the sodium thallium gallium telluride NaTlGa2Te4 [#97] was studied in PET-MAD-S 1.6 (machine-learned potential), where its volume of the conventional unit cell equals 486.2 Å³, its number of formula units Z equals 2 and its volume per atom equals 30.39 Å³.
the lanthanum palladium gallium arsenide La2Pd2GaAs [#44] was studied in SevenNet-0 (machine-learned potential), where its volume of the conventional unit cell (12 atoms) equals 278.8 Å³.
Within PBEsol, the hafnium tantalum nitride HfTaN2 [#187] is found to have a volume of the conventional unit cell of 44.35 Å³ and a number of formula units Z of 1.
ScNb2O6 [P21/c] was studied in r²SCAN0, where its volume of the conventional unit cell equals 212.0 Å³ and its number of atoms in the cell equals 18.
PbSn3Te4 [Pm-3m] was studied in r²SCAN, where its volume of the conventional unit cell (8 atoms) equals 264.2 Å³.
Within PET-MAD-S 1.6+D3(BJ) (machine-learned potential), Al2Se3 [P3m1] is found to have a volume of the conventional unit cell (Z = 1) of 113.8 Å³.
Within PET-OMAD-S (machine-learned potential), CuSbTe2 (copper antimony ditelluride) [#160] is found to have a volume of the conventional unit cell (hexagonal axes) of 369.2 Å³ and a number of atoms in the cell of 12.
LaAuO2 [P-6m2] was studied in SevenNet-0 (machine-learned potential) (remark: doubtful: it relaxed to a cell whose proportions differ from the given one's by over 8%), where its volume of the conventional unit cell equals 79.10 Å³ and its number of atoms in the cell equals 4.
Ag4 In3 O32 Sb1 Se8 [#12] was studied in r²SCANh, where its volume of the conventional unit cell (96 atoms) equals 1424 Å³.
Within OFR2, the scandium titanium iron carbide ScTiFe2C [#123] is found to have a volume of the conventional unit cell (5 atoms) of 61.13 Å³.
Within r²SCAN+rVV10, NO2F [Cc] is found to have a volume of the conventional unit cell (16 atoms) of 201.1 Å³.
Within rev-vdW-DF2, PdTe (palladium monotelluride) [#166] is found to have a volume of the conventional unit cell (hexagonal axes, Z = 6) of 285.8 Å³.
the titanium tantalum vanadium carbide Ti2TaVC4 [#139] was studied in r²SCAN, where its volume of the conventional unit cell (16 atoms) equals 161.8 Å³.
Within r²SCAN+rVV10, Ba2ZnScSe5 [Cmc21] is found to have a volume of the conventional unit cell (Z = 4) of 990.0 Å³.
AuCoSn2 intermetallic [#146] was studied in PBE, where its volume of the conventional unit cell (hexagonal axes) equals 725.8 Å³ and its number of atoms in the cell equals 36.
Within r²SCAN+U+rVV10, the cesium sodium molybdenum bromide Cs2NaMoBr6 [#225] is found to have a volume of the conventional unit cell (Z = 4) of 1308 Å³ and a volume per atom of 32.69 Å³.
Within r²SCAN, the sodium lithium oxide NaLi3O [#160] is found to have a volume of the conventional unit cell (hexagonal axes, Z = 3) of 246.6 Å³.
Within rVV10, WTiS2Se2 [R3m] is found to have a volume of the conventional unit cell (hexagonal axes, Z = 3) of 368.7 Å³.
As1 Bi3 P2 [#8] was studied in optB88-vdW, where its volume of the conventional unit cell equals 346.1 Å³ and its number of atoms in the cell equals 12.
double perovskite LiLa2SbO6 was studied in HSE06, where its volume of the conventional unit cell equals 258.0 Å³ and its number of formula units Z equals 2.
Within HSE06, SrO2 (strontium peroxide) [#71] is found to have a volume of the conventional unit cell of 91.35 Å³ and a number of formula units Z of 2.
Within HSE06, Hg1 Mg5 S1 Se5 [#146] is found to have a volume of the conventional unit cell (hexagonal axes, 36 atoms) of 940.1 Å³ and a volume per atom of 26.11 Å³.
Ta2NiPd11Al2 intermetallic [#139] was studied in r²SCAN, where its volume of the conventional unit cell (32 atoms) equals 468.7 Å³.
TiMnRhSn intermetallic [#216] was studied in SCAN, where its volume of the conventional unit cell (Z = 4) equals 232.6 Å³.